DFT results

erniggliite (Tl2As2SnS6) was studied in SevenNet-0 (machine-learned potential), where its unit cell volume (11 atoms) equals 297.3 Å³.